{"formula": "RaAl2O4", "sg": "P6322", "xc": "hybrid DFT (HSE06)", "calculated least direct gap [eV]": 5.49}
{"formula": "TbInO3", "sg": "P63cm", "xc": "hybrid DFT (HSE06)", "remark": "4f levels left out", "calculated least direct gap [eV]": 3.77}
{"formula": "CsZnPuCl6", "sg": "P312", "xc": "hybrid DFT (HSE06)", "calculated least direct gap [eV]": 3.67}
{"formula": "pseudowollastonite-type strontium metasilicate", "xc": "hybrid DFT (HSE06)", "calculated least direct gap [eV]": 6.47, "density [g/cm³]": 3.63, "energy above competing phases [meV/atom]": -67, "observed": "density = 3.65 g/cm³ (monoclinic)"}
{"formula": "ZnS", "sg": "P3m1", "xc": "hybrid DFT (HSE06)", "calculated least direct gap [eV]": 3.40, "calculated band gap with spin-orbit coupling [eV]": 3.38, "observed": "ZnS (phase not stated): band gap = 3.68 eV (300 K, direct); ZnS (zincblende, F-43m): band gap = 3.68 eV (300 K)"}
{"formula": "C10H18N2S2", "sg": "C2/c, no. 15", "xc": "hybrid DFT (HSE06)", "calculated least direct gap [eV]": 2.70, "calculated band gap with spin-orbit coupling [eV]": 2.67}
{"formula": "Sr2HfMoO6", "sg": "P21/c, no. 14", "xc": "hybrid DFT (HSE06)", "calculated least direct gap [eV]": 1.61}
{"formula": "ilmenite-type MnSnO3", "sg": "R-3", "xc": "GW (G0W0 from r2SCAN)", "calculated least direct gap [eV]": 2.60, "calculated band gap with spin-orbit coupling [eV]": 2.52, "quasiparticle weight at valence top": 0.73, "quasiparticle weight at conduction bottom": 0.82}
{"formula": "Al2GeTe", "sg": "I-42d, no. 122", "xc": "hybrid DFT (HSE06)", "calculated least direct gap [eV]": 1.61, "calculated band gap with spin-orbit coupling [eV]": 1.45, "calculated least direct gap with spin-orbit coupling [eV]": 1.45}
{"formula": "langasite-type STGS", "xc": "DFT (r2SCAN)", "calculated least direct gap [eV]": 4.77, "calculated band gap with spin-orbit coupling [eV]": 4.69}
{"formula": "BaUTaO6", "sg": "P-31c, no. 163", "xc": "hybrid DFT (HSE06)", "calculated least direct gap [eV]": 3.59}
{"formula": "TiO2", "sg": "C2/m", "xc": "DFT (r2SCAN)", "calculated least direct gap [eV]": 3.00, "observed": "TiO2 (anatase, I41/amd): smallest direct gap = 3.5 eV"}
{"formula": "Sr2HfTe4", "sg": "Pbam", "xc": "hybrid DFT (HSE06)", "calculated least direct gap [eV]": 1.01, "calculated band gap with spin-orbit coupling [eV]": 0.80, "calculated least direct gap with spin-orbit coupling [eV]": 0.80}
{"formula": "CrIrCl6", "sg": "C2, no. 5", "xc": "hybrid DFT (HSE06)", "calculated least direct gap [eV]": 2.93, "calculated band gap with spin-orbit coupling [eV]": 2.73}
{"formula": "Rb4CaCl6", "sg": "R-3c", "xc": "hybrid DFT (HSE06)", "calculated least direct gap [eV]": 6.45, "calculated band gap with spin-orbit coupling [eV]": 6.41}
{"formula": "KLi2SbCl6", "sg": "R-3, no. 148", "xc": "hybrid DFT (HSE06)", "calculated least direct gap [eV]": 4.20, "calculated band gap with spin-orbit coupling [eV]": 4.04, "calculated least direct gap with spin-orbit coupling [eV]": 4.06}
{"formula": "Sr5V3O12F", "sg": "P63/m", "xc": "hybrid DFT (HSE06)", "calculated least direct gap [eV]": 5.69, "calculated band gap with spin-orbit coupling [eV]": 5.66}
{"formula": "Ca2CoWO6", "sg": "C2/m, no. 12", "xc": "r2SCAN+U", "calculated least direct gap [eV]": 2.57, "calculated band gap with spin-orbit coupling [eV]": 2.43}
{"formula": "Ge2TeI2", "sg": "R-3m", "xc": "hybrid DFT (HSE06)", "calculated least direct gap [eV]": 1.64, "calculated band gap with spin-orbit coupling [eV]": 1.38, "calculated least direct gap with spin-orbit coupling [eV]": 1.38}
{"formula": "C7H8O", "sg": "P21", "xc": "hybrid DFT (HSE06)", "calculated least direct gap [eV]": 5.33, "calculated band gap with spin-orbit coupling [eV]": 4.88}
{"formula": "Ca2BiScO6", "sg": "P21/c, no. 14", "xc": "DFT (r2SCAN)", "calculated least direct gap [eV]": 2.82}
{"formula": "KCd4SbP2", "sg": "R-3m, no. 166", "xc": "hybrid DFT (HSE06)", "calculated least direct gap [eV]": 0.40, "calculated band gap with spin-orbit coupling [eV]": 0.18, "calculated least direct gap with spin-orbit coupling [eV]": 0.18}
{"formula": "Sr2PbTiO6", "sg": "P21/c", "xc": "hybrid DFT (HSE06)", "calculated least direct gap [eV]": 3.42, "calculated band gap with spin-orbit coupling [eV]": 3.23, "calculated least direct gap with spin-orbit coupling [eV]": 3.45}
{"formula": "Cs2Ga3(As3O10)(AsO4)2", "sg": "C2/c", "xc": "hybrid DFT (HSE06)", "calculated least direct gap [eV]": 4.91, "calculated band gap with spin-orbit coupling [eV]": 4.83}